Formula  Space group  Case  Functional  Result  experiment
V2Ga4O9  P-3c1  (10-12) surface  r2SCAN+U  surface energy per unit area 1.47 J/m2  -
B2 YAg(110)/orthorhombic W2C(010) junction  -  -  r2SCAN+rVV10  work of separation per unit area 3.97 J/m2; minimum interfacial distance 2.30 Å; junction contact potential -1.29 eV  -
ordered Sn0.5Si6.5Pb  P-42m  -2.4% (001) biaxial strain  PET-MAD-S 1.6 (machine-learned potential)  atomic volume 22.5 Å³ per atom  -
barium magnesium tetrafluoride  Cmc21  -  PBE0, Reuss's bound, as under hydrostatic pressure  bulk modulus B0 58 GPa  bulk modulus 60.65 GPa (orthorhombic, 293 K, adiabatic, Hill average of single-crystal constants, ultrasonic pulse)
P42/mnm TiO2(100) on P42/mnm ZnSb2O6(100)  -  -  r2SCAN+rVV10 with HSE06 band edges  valence band discontinuity ΔEv (positive if higher in TiO2) 0.46 eV; conduction band discontinuity ΔEc (positive if higher in TiO2) 1.02 eV  -
V3TiC2P2  P3m1  -  WC  atomic volume 11.2 Å³ per atom  -
Pu3NH5  C2/c  -  r2SCAN  spacing between the uppermost valence band and the next one of like spin 0.00 eV  -
Al9Rh2Y3  Immm  -  r2SCAN  yttrium 4d density of states at the Fermi energy per eV per yttrium atom 0.42; rhodium 4d density of states at the Fermi energy per eV per rhodium atom 0.40; aluminum 3p density of states at the Fermi energy per eV per aluminum atom 0.17  -